First-principles data

| crystal | space group | theory | result |
|---|---|---|---|
| Rb2Ba2IrO6 | C2/m | r2SCAN meta-GGA | electron density of states mass 9.6 m_e; effective density of conduction states at 300 K 7.4e+20 per cm³; distance to the next conduction band of its spin 0.02 eV; hole mass 6.2 m_e; hole density of states mass 7.9 m_e; effective density of valence states at 300 K 5.6e+20 per cm³ |
| V2CoIrGe2 | Pm | r2SCAN meta-GGA | electron density of states mass 1.0 m_e; effective density of conduction states at 300 K 2.6e+19 per cm³; distance to the next conduction band 0.00 eV; hole mass 1.8 m_e; hole density of states mass 3.0 m_e; effective density of valence states at 300 K 1.3e+20 per cm³ |
| Rb2CuAgH4 | Fddd | r2SCAN meta-GGA | electron density of states mass 0.67 m_e; effective density of conduction states at 300 K 1.4e+19 per cm³; distance to the next conduction band 0.94 eV; hole mass 1.7 m_e; hole density of states mass 5.3 m_e; effective density of valence states at 300 K 3e+20 per cm³ |
| NiReF6 | P-1 | r2SCAN+U+rVV10 | electron density of states mass 7.8 m_e; effective density of conduction states at 300 K 5.4e+20 per cm³; distance to the next conduction band of its spin 0.17 eV; hole mass 11 m_e; hole density of states mass 11 m_e; effective density of valence states at 300 K 9.3e+20 per cm³ |